Task: estimate the r2SCAN result for HfZr6Ti (Amm2).
Answer: ⟨V_Bader⟩(Hf) 27.2 Å³, ⟨V_Bader⟩(Zr) 22.6 Å³ and ⟨V_Bader⟩(Ti) 17.7 Å³

Task: estimate the r2SCAN result for YAuSi3 (P2/m).
Answer: ⟨V_Bader⟩(Y) 15.4 Å³, ⟨V_Bader⟩(Au) 24.7 Å³ and ⟨V_Bader⟩(Si) 17.8 Å³

Q: What does r2SCAN give for Ni6RhGa (C2/m)?
A: The ⟨V_Bader⟩(Ni) is 10.8 Å³, the ⟨V_Bader⟩(Rh) is 14.3 Å³ and the ⟨V_Bader⟩(Ga) is 11.2 Å³.

Q: What does r2SCAN give for Ca4Co3In16 (P4/mmm)?
A: The ⟨V_Bader⟩(Ca) is 14.4 Å³, the ⟨V_Bader⟩(Co) is 16.4 Å³ and the ⟨V_Bader⟩(In) is 26.4 Å³.

Q: What does r2SCAN give for Ca5LaIn3 (P6_3/mcm)?
A: The ⟨V_Bader⟩(Ca) is 17.7 Å³, the ⟨V_Bader⟩(La) is 29.8 Å³ and the ⟨V_Bader⟩(In) is 56.7 Å³.

Task: estimate the r2SCAN result for WPd6Al (P4/mmm).
Answer: ⟨V_Bader⟩(W) 13.9 Å³, ⟨V_Bader⟩(Pd) 15.9 Å³ and ⟨V_Bader⟩(Al) 8.1 Å³

Task: estimate the r²SCAN+rVV10 result for C5H4N2O4Zn (P21/c).
Answer: ⟨V_Bader⟩(Zn) 9.4 Å³, ⟨V_Bader⟩(C) 7.7 Å³, ⟨V_Bader⟩(O) 14.7 Å³, ⟨V_Bader⟩(N) 14.7 Å³ and ⟨V_Bader⟩(H) 4.6 Å³

Q: What does r2SCAN give for Ti4InGaN2 (P-6m2)?
A: The ⟨V_Bader⟩(Ti) is 10.1 Å³, the ⟨V_Bader⟩(In) is 24.1 Å³, the ⟨V_Bader⟩(Ga) is 21.2 Å³ and the ⟨V_Bader⟩(N) is 11.6 Å³.

Q: What does r2SCAN give for Cu5AuGa2 (I4/mmm)?
A: The ⟨V_Bader⟩(Cu) is 12.1 Å³, the ⟨V_Bader⟩(Au) is 18.1 Å³ and the ⟨V_Bader⟩(Ga) is 13.0 Å³.

Q: What does r2SCAN give for Y6In2CO (Fm-3m)?
A: The ⟨V_Bader⟩(Y) is 17.7 Å³, the ⟨V_Bader⟩(In) is 44.2 Å³, the ⟨V_Bader⟩(C) is 18.7 Å³ and the ⟨V_Bader⟩(O) is 13.7 Å³.

Q: What does r2SCAN give for K2OsNCl5 (Pnma)?
A: The ⟨V_Bader⟩(K) is 21.3 Å³, the ⟨V_Bader⟩(Os) is 13.3 Å³, the ⟨V_Bader⟩(N) is 17.9 Å³ and the ⟨V_Bader⟩(Cl) is 30.1 Å³.

Q: What does r2SCAN give for Y16Ru5In14 (P2/m)?
A: The ⟨V_Bader⟩(Y) is 17.4 Å³, the ⟨V_Bader⟩(Ru) is 27.1 Å³ and the ⟨V_Bader⟩(In) is 32.1 Å³.

Task: estimate the r2SCAN result for Ca2ZnAs2 (Cmc21).
Answer: ⟨V_Bader⟩(Ca) 14.5 Å³, ⟨V_Bader⟩(Zn) 16.3 Å³ and ⟨V_Bader⟩(As) 36.6 Å³

Q: What does r2SCAN give for β-SnF2 (P212121)?
A: The ⟨V_Bader⟩(Sn) is 23.6 Å³ and the ⟨V_Bader⟩(F) is 15.6 Å³.

Q: What does r²SCAN+U give for Cs2TlCoF6 (Immm)?
A: The ⟨V_Bader⟩(Cs) is 34.3 Å³, the ⟨V_Bader⟩(Tl) is 26.1 Å³, the ⟨V_Bader⟩(Co) is 7.2 Å³ and the ⟨V_Bader⟩(F) is 15.1 Å³.

Q: What does r²SCAN+rVV10 give for Eu5Cd2Sb5F (Cmcm)?
A: The ⟨V_Bader⟩(Eu) is 21.4 Å³, the ⟨V_Bader⟩(Cd) is 23.4 Å³, the ⟨V_Bader⟩(Sb) is 39.4 Å³ and the ⟨V_Bader⟩(F) is 14.8 Å³.

Q: What does r2SCAN give for La2Rh2Sb (P4/mbm)?
A: The ⟨V_Bader⟩(La) is 21.1 Å³, the ⟨V_Bader⟩(Rh) is 22.5 Å³ and the ⟨V_Bader⟩(Sb) is 29.1 Å³.

Task: estimate the r2SCAN result for SrSiO3 (strontium metasilicate) (P2_12_12_1).
Answer: ⟨V_Bader⟩(Sr) 17.6 Å³, ⟨V_Bader⟩(Si) 2.8 Å³ and ⟨V_Bader⟩(O) 16.9 Å³

Task: estimate the r2SCAN result for ScCuGa5 (P4/mmm).
Answer: ⟨V_Bader⟩(Sc) 11.3 Å³, ⟨V_Bader⟩(Cu) 13.8 Å³ and ⟨V_Bader⟩(Ga) 18.3 Å³

Q: What does r²SCAN+rVV10 give for C12H10CdCl2N2O6 (P2_1/c)?
A: The ⟨V_Bader⟩(N) is 14.8 Å³, the ⟨V_Bader⟩(H) is 4.1 Å³, the ⟨V_Bader⟩(Cd) is 15.0 Å³, the ⟨V_Bader⟩(C) is 9.1 Å³, the ⟨V_Bader⟩(O) is 17.1 Å³ and the ⟨V_Bader⟩(Cl) is 29.3 Å³.

Q: What does r2SCAN give for TaNb2Se4 (C2/m)?
A: The ⟨V_Bader⟩(Ta) is 14.8 Å³, the ⟨V_Bader⟩(Nb) is 14.7 Å³ and the ⟨V_Bader⟩(Se) is 24.2 Å³.

Q: What does r2SCAN give for Zr3Co8Pt (R3m)?
A: The ⟨V_Bader⟩(Zr) is 13.2 Å³, the ⟨V_Bader⟩(Co) is 12.9 Å³ and the ⟨V_Bader⟩(Pt) is 20.1 Å³.

Q: What does r²SCAN+rVV10 give for C7H14ClN10O6Pr (P-1)?
A: The ⟨V_Bader⟩(Pr) is 17.0 Å³, the ⟨V_Bader⟩(C) is 6.3 Å³, the ⟨V_Bader⟩(O) is 15.1 Å³, the ⟨V_Bader⟩(N) is 13.2 Å³, the ⟨V_Bader⟩(H) is 4.1 Å³ and the ⟨V_Bader⟩(Cl) is 31.0 Å³.

Q: What does r2SCAN give for Ni3PdGa3Al (R3)?
A: The ⟨V_Bader⟩(Ni) is 13.9 Å³, the ⟨V_Bader⟩(Pd) is 17.4 Å³, the ⟨V_Bader⟩(Ga) is 12.3 Å³ and the ⟨V_Bader⟩(Al) is 6.6 Å³.

Q: What does r2SCAN give for 3C-gallium phosphide?
A: The ⟨V_Bader⟩(Ga) is 14.8 Å³ and the ⟨V_Bader⟩(P) is 25.7 Å³.

Q: What does r2SCAN give for FrScO2 (Pna2_1)?
A: The ⟨V_Bader⟩(Fr) is 38.1 Å³, the ⟨V_Bader⟩(Sc) is 10.0 Å³ and the ⟨V_Bader⟩(O) is 19.7 Å³.

Task: estimate the r2SCAN result for Ag2Zn7 (Cmcm).
Answer: ⟨V_Bader⟩(Ag) 17.8 Å³ and ⟨V_Bader⟩(Zn) 13.8 Å³

Task: estimate the r2SCAN result for NaGaO2 (sodium gallate) (Pbca).
Answer: ⟨V_Bader⟩(Na) 8.7 Å³, ⟨V_Bader⟩(Ga) 9.0 Å³ and ⟨V_Bader⟩(O) 17.0 Å³

Task: estimate the r2SCAN result for Ag2GaAl2 (P-3m1).
Answer: ⟨V_Bader⟩(Ag) 18.7 Å³, ⟨V_Bader⟩(Ga) 16.6 Å³ and ⟨V_Bader⟩(Al) 14.7 Å³

Q: What does r2SCAN give for RuAuZn2 (P4/mmm)?
A: The ⟨V_Bader⟩(Ru) is 16.5 Å³, the ⟨V_Bader⟩(Au) is 19.3 Å³ and the ⟨V_Bader⟩(Zn) is 10.9 Å³.

Task: estimate the r2SCAN result for PtCu2Au6 (C2/m).
Answer: ⟨V_Bader⟩(Pt) 17.3 Å³, ⟨V_Bader⟩(Cu) 11.2 Å³ and ⟨V_Bader⟩(Au) 17.3 Å³

Task: estimate the r2SCAN result for HfZrGe (I4/mmm).
Answer: ⟨V_Bader⟩(Hf) 17.3 Å³, ⟨V_Bader⟩(Zr) 16.6 Å³ and ⟨V_Bader⟩(Ge) 25.3 Å³